DFT results

DFT (r2SCAN) gives Li2PbGeO4 (space group I-42m) a conventional cell volume (16 atoms) of 193.4 Å³ and a volume per atom of 12.09 Å³.